DFT results

According to r2SCAN, LiNb3Cl8 (Cmce) has a slope of E_g versus pressure of -21.0 meV/GPa, a computed ∂E_g/∂(ln V) of 0.51 eV, a computed logarithmic volume derivative of the minimum direct bandgap of 0.51 eV and a bulk modulus B of 24.4 GPa.
At the r2SCAN+U level, PbNiF6 (R-3) shows a slope of E_g versus pressure of -12.7 meV/GPa, a computed ∂E_g/∂(ln V) of 0.37 eV, a computed logarithmic volume derivative of the minimum direct bandgap of 0.37 eV, a d ln M/d ln V of -0.06 and a bulk modulus B of 28.8 GPa.
According to r2SCAN+rVV10, KGdTe4 (P4/nbm) has a slope of E_g versus pressure of -19.2 meV/GPa, a computed ∂E_g/∂(ln V) of 0.54 eV, a computed logarithmic volume derivative of the minimum direct bandgap of 1.13 eV, a d ln M/d ln V of 0.01 and a bulk modulus B of 27.9 GPa.
At the r2SCAN+rVV10 level, Bi2MnSe4 (manganese bismuth selenide) (C2/m) shows a slope of E_g versus pressure of -57.5 meV/GPa, a computed ∂E_g/∂(ln V) of 2.08 eV, a computed logarithmic volume derivative of the minimum direct bandgap of 1.23 eV, a d ln M/d ln V of 0.09 and a bulk modulus B of 36.1 GPa.
According to r2SCAN+rVV10, SrSb2F10 (Cc) has a slope of E_g versus pressure of -179 meV/GPa, a computed ∂E_g/∂(ln V) of 3.70 eV and a bulk modulus B of 20.6 GPa.
According to r2SCAN, layered perovskite K2MgF4 has a slope of E_g versus pressure of 120 meV/GPa, a computed ∂E_g/∂(ln V) of -6.39 eV, a computed logarithmic volume derivative of the minimum direct bandgap of -6.43 eV and a bulk modulus B of 53.4 GPa.
According to r2SCAN+U, Fe4OF6 (P42/nmc) has a slope of E_g versus pressure of 15.5 meV/GPa, a computed ∂E_g/∂(ln V) of -1.95 eV, a computed logarithmic volume derivative of the minimum direct bandgap of -2.00 eV, a d ln M/d ln V of 0.07 and a bulk modulus B of 126 GPa.
At the r2SCAN level, SnGe2O4 (P42/mbc) shows a slope of E_g versus pressure of 26.4 meV/GPa, a computed ∂E_g/∂(ln V) of -1.92 eV, a computed logarithmic volume derivative of the minimum direct bandgap of -2.40 eV and a bulk modulus B of 72.5 GPa.
According to r2SCAN+U, NiMnIn2O6 (P21/c) has a slope of E_g versus pressure of 16.7 meV/GPa, a computed ∂E_g/∂(ln V) of -3.16 eV, a computed logarithmic volume derivative of the minimum direct bandgap of -3.03 eV, a d ln M/d ln V of 0.26 and a bulk modulus B of 189 GPa.
According to r2SCAN, Ag2GaAlS4 (I-4) has a slope of E_g versus pressure of 47.3 meV/GPa, a computed ∂E_g/∂(ln V) of -3.28 eV, a computed logarithmic volume derivative of the minimum direct bandgap of -3.28 eV and a bulk modulus B of 69.3 GPa.
According to r2SCAN, orthorhombic perovskite lead zirconate (Pbam) has a slope of E_g versus pressure of -35.0 meV/GPa, a computed ∂E_g/∂(ln V) of 4.30 eV, a computed logarithmic volume derivative of the minimum direct bandgap of 4.30 eV and a bulk modulus B of 123 GPa. Measurements on it find a bulk modulus of 154 GPa (orthorhombic (I), K0' fixed at 4, Birch-Murnaghan fit, X-ray diffraction).
At the r2SCAN level, YAB (YAB) shows a slope of E_g versus pressure of 15.2 meV/GPa, a computed ∂E_g/∂(ln V) of -2.98 eV, a computed logarithmic volume derivative of the minimum direct bandgap of -2.91 eV and a bulk modulus B of 196 GPa.